A15 Ti3Pt (ε_biax = +2% in the (111) plane, all other strains zero) was studied in DFT (r2SCAN), where its calculated band gap equals 0.00 eV. In the lab, unstrained Ti3Pt (A15, Pm-3n) shows a band gap of 0 eV (a metal, no gap).

gallium aluminum chromium fluoride (GaAlCrF6) in C2, #5 was studied in r²SCAN+U and HSE06, where its elastic constant (C46) equals -3.2 GPa.

Ag2BiSbSe4 in Imma, #74 was studied in HISS, where its calculated widest gap near the Fermi level equals 0.875 eV and its calculated gap between filled and empty levels equals 0.875 eV.

Within hybrid DFT (HSE06), strontium lanthanum protactinium phosphide (Sr2LaPaP4) in P2/m, #10 is found to have a calculated band gap of 0.72 eV.